Calculated properties

When FrAlH2 (Cmcm, No. 63) is calculated with r2SCAN meta-GGA, the energy above hull is 9 meV/atom, the density is 4.19 g/cm³ and the formation energy with spin-orbit coupling is -0.227 eV/atom.

We ran r2SCAN meta-GGA on O<sub>6</sub>RhSnSr<sub>2</sub> (P2<sub>1</sub>/c, monoclinic) and found that its energy above hull is 43 meV/atom, its cohesive energy is 5.06 eV/atom, its density is 6.44 g/cm³ and its formation energy with spin-orbit coupling is -2.124 eV/atom.

When As<sub>2</sub>CaNa<sub>2</sub>Sn (Pmc2<sub>1</sub>, orthorhombic) is calculated with r2SCAN+rVV10, the energy above hull is 37 meV/atom, the cohesive energy is 3.05 eV/atom, the density is 3.90 g/cm³ and the formation energy with spin-orbit coupling is -0.707 eV/atom.

We ran r2SCAN+U on Cl<sub>2</sub>Cu<sub>3</sub>F<sub>6</sub>Ti (P-1, triclinic) and found that its energy above hull is 60 meV/atom and its density is 3.35 g/cm³.